Calculated properties

Compound & Method & Interface energy [J/m2] \\
\hline
Sn on InGaP2(110) & r2SCAN & 0.508 \\
ScIr$_{2}$/ZnTe(001) stack & r2SCAN & 0.44 \\
HfB2 on AlP(001) & r2SCAN & 1.66 \\
Er5Si3 on Si(001), with segregated Al & r2SCAN & 0.53 \\